When KWF7 in R3m, no. 160 is calculated with GGA-PBE, the cell volume V (hexagonal axes, 27 atoms) is 557.5 Å³ and the volume per atom is 20.65 Å³.
When ZrWIr6 in P-6m2, no. 187 is calculated with r2SCAN meta-GGA, the cell volume V is 119.6 Å³ and the number of atoms in the cell is 8.
When Nb3Pd4C3 in I4/mmm, no. 139 is calculated with r2SCAN meta-GGA, the cell volume V (Z = 2) is 270.0 Å³.
We ran GGA-PBEsol on CsVSe3 in C222_1, no. 20 and found that its cell volume V is 545.8 Å³ and its number of formula units Z is 4.
We ran GGA-PBEsol on Ca2AgIn in P4/mmm and found that its cell volume V (4 atoms) is 103.2 Å³.
When Fe7Co in Im-3m is calculated with EAM (force field), the cell volume V is 186.3 Å³ and the number of formula units Z is 2.
When MgCd4S2Se3 in R3m is calculated with r2SCAN meta-GGA, the cell volume V (hexagonal axes) is 807.4 Å³ and the number of formula units Z is 3.
When LiF in Fm-3m is calculated with GGA-PBEsol, the cell volume V is 66.37 Å³ and the number of formula units Z is 4.
We ran r2SCAN meta-GGA on Nb3N2 in R-3c and found that its cell volume V (hexagonal axes, Z = 6) is 372.9 Å³ and its volume per atom is 12.43 Å³.
We ran HISS on Al5N2AsSb2 in R3m, no. 160 (remark: doubtful: it relaxed to a cell whose proportions differ from the given one's by over 8%) and found that its cell volume V (hexagonal axes, 30 atoms) is 578.2 Å³.
When Li2HSbS4 in P1, no. 1 is calculated with GGA-PBEsol, the cell volume V is 163.0 Å³ and the number of formula units Z is 1.
We ran WC on VMoSi2C4 in P3m1 and found that its cell volume V is 89.75 Å³, its number of formula units Z is 1 and its volume per atom is 11.22 Å³.